DFT results

formula & symmetry & theory & remark & M$_{tot}$ per f.u. [Bohr magnetons] \\
\hline
CaLa$_4$N$_4$ & I4/m, tetragonal & r2SCAN meta-GGA & the magnetic order is undecided & 1.01 \\
Mn2TeO6 & P-31c & GGA-PBE & - & 0.00 \\
TiFe$_3$Co$_8$Al$_4$ & Pm-3m, cubic & r2SCAN meta-GGA & - & 16.0 \\
TlTeF$_5$ & Pbcm, orthorhombic & r2SCAN meta-GGA & - & 0.00 \\
MnRuOs$_3$ & P2/m, monoclinic & r2SCAN meta-GGA & - & 0.00 \\
InAl3Se5 & R32 & HSEsol & - & 0.00 \\
Rb$_2$VI$_3$F & Immm, orthorhombic & HSE06 hybrid DFT & another spin order may be lower & 3.00 \\
Y2MnTe4 & Fd-3m & r2SCAN+rVV10 & - & 0.00 \\